At the r2SCAN level, InAl$_{3}$P$_{3}$As in P3m1 shows a unit cell volume (8 atoms) of 178.5 Å³.
According to SevenNet-l3i5 (machine-learned potential), AgSn$_{3}$ in Cmmm has a volume of the conventional unit cell (8 atoms) of 206.1 Å³ and a volume per atom of 25.76 Å³.
At the PET-OMat-S (machine-learned potential) level, MgFe$_{2}$O$_{3}$ in C2/m (remark: not the ground state; doubtful) shows a unit cell volume of 124.1 Å³ and a number of formula units Z of 2.
According to LDA, Pb$_{5}$S$_{4}$Se in R3m has a unit cell volume (hexagonal axes, 30 atoms) of 807.5 Å³ and a volume per atom of 26.92 Å³.
According to r2SCAN, Hf2TiSiO8 in Cmm2 has a cell volume V (Z = 2) of 257.9 Å³ and a volume per atom of 10.74 Å³.
At the PET-OMat-S (machine-learned potential) level, A15 Nb3Si in Pm-3n shows a unit cell volume (8 atoms) of 134.8 Å³.
At the LDA level, Y$_{2}$Se$_{2}$Te in Immm shows a conventional cell volume of 296.3 Å³, a number of formula units Z of 2 and a volume per atom of 29.63 Å³.
At the vdW-DF3-opt2 level, YBiV2O8 in I-4m2 shows a unit cell volume of 333.4 Å³, a number of formula units Z of 2 and a volume per atom of 13.89 Å³.
At the PET-MAD-S 1.6 (machine-learned potential) level, alpha-GeTe in R3m shows a cell volume V (hexagonal axes, 6 atoms) of 166.9 Å³.
At the r2SCAN level, Ti$_{4}$Nb$_{7}$Mo in I4/mmm shows a unit-cell volume of 417.6 Å³ and a number of formula units Z of 2.
At the PBEsol level, Ba$_{2}$FeSe in P2$_{1}$/m shows a unit-cell volume (Z = 2) of 272.6 Å³ and a volume per atom of 34.08 Å³.
According to GFN1-xTB (tight binding), Ga$_{5}$BAs$_{6}$ in Pmm2 has a volume of the unit cell (12 atoms) of 263.6 Å³ and a volume per atom of 21.96 Å³.